DFT results

With r2SCAN+rVV10, we obtain for vacancy-ordered double perovskite caesium titanium bromide a mean refractive index change per unit pressure of 74.20 10⁻³ per GPa, a highest photoelastic stress coefficient of 41.26 per TPa, a maximum acousto-optic figure of merit M_2 for longitudinal waves of 161.73 10⁻¹⁵ s³/kg and a maximum Brillouin figure of merit n⁷p²/(ρv) of 805 10⁻⁹ m² s/kg.
With r2SCAN+rVV10, we obtain for tetragonal BaO2 (I4/mmm) a mean refractive index change per unit pressure of 4.55 10⁻³ per GPa, a highest photoelastic stress coefficient of 11.2 per TPa, a maximum acousto-optic figure of merit M_2 for longitudinal waves of 12.04 10⁻¹⁵ s³/kg and a maximum Brillouin figure of merit n⁷p²/(ρv) of 165.8 10⁻⁹ m² s/kg.
Calculations on antifluorite disodium telluride with r2SCAN meta-GGA yield a mean refractive index change per unit pressure of 5.18 10⁻³ per GPa, a highest photoelastic stress coefficient of 10.98 per TPa and a maximum acousto-optic figure of merit M_2 for longitudinal waves of 1.40 10⁻¹⁵ s³/kg.
With r2SCAN+rVV10, we obtain for trithallium phosphate (P-3, trigonal) a mean refractive index change per unit pressure of 77.68 10⁻³ per GPa, a highest photoelastic stress coefficient of 26.16 per TPa, a maximum acousto-optic figure of merit M_2 for longitudinal waves of 228.8 10⁻¹⁵ s³/kg and a maximum Brillouin figure of merit n⁷p²/(ρv) of 1737.9 10⁻⁹ m² s/kg.
With r2SCAN+rVV10, we obtain for KF3 (P4/mbm) a mean refractive index change per unit pressure of 20.21 10⁻³ per GPa, a highest photoelastic stress coefficient of 290.7 per TPa, a maximum acousto-optic figure of merit M_2 for longitudinal waves of 42.22 10⁻¹⁵ s³/kg and a maximum Brillouin figure of merit n⁷p²/(ρv) of 1305.9 10⁻⁹ m² s/kg.
Calculations on K2SiP2 (Ibam, orthorhombic) with r2SCAN+rVV10 yield a mean refractive index change per unit pressure of 11.94 10⁻³ per GPa, a highest photoelastic stress coefficient of 28.46 per TPa, a maximum acousto-optic figure of merit M_2 for longitudinal waves of 18 10⁻¹⁵ s³/kg and a maximum Brillouin figure of merit n⁷p²/(ρv) of 978.3 10⁻⁹ m² s/kg.
Calculations on MgNa2O2 (Pnma, orthorhombic) with r2SCAN meta-GGA yield a mean refractive index change per unit pressure of -2.24 10⁻³ per GPa, a highest photoelastic stress coefficient of 2.67 per TPa, a maximum acousto-optic figure of merit M_2 for longitudinal waves of 0.77 10⁻¹⁵ s³/kg and a maximum Brillouin figure of merit n⁷p²/(ρv) of 15.7 10⁻⁹ m² s/kg.
With DFT-LDA, we obtain for calcium titanium trioxide (Pnma, orthorhombic) a mean refractive index change per unit pressure of -1.18 10⁻³ per GPa, a highest photoelastic stress coefficient of 4.79 per TPa, a maximum acousto-optic figure of merit M_2 for longitudinal waves of 0.57 10⁻¹⁵ s³/kg and a maximum Brillouin figure of merit n⁷p²/(ρv) of 52.3 10⁻⁹ m² s/kg.
Calculations on BiSrS2Br (Pnma, orthorhombic) with r2SCAN+rVV10 yield a mean refractive index change per unit pressure of 27.82 10⁻³ per GPa, a highest photoelastic stress coefficient of 34.2 per TPa, a maximum acousto-optic figure of merit M_2 for longitudinal waves of 38.88 10⁻¹⁵ s³/kg and a maximum Brillouin figure of merit n⁷p²/(ρv) of 1076.5 10⁻⁹ m² s/kg.
With r2SCAN meta-GGA, we obtain for sodium hydroselenide (Pmn21, orthorhombic) a mean refractive index change per unit pressure of 29.66 10⁻³ per GPa, a highest photoelastic stress coefficient of 48.96 per TPa and a maximum acousto-optic figure of merit M_2 for longitudinal waves of 104.5 10⁻¹⁵ s³/kg.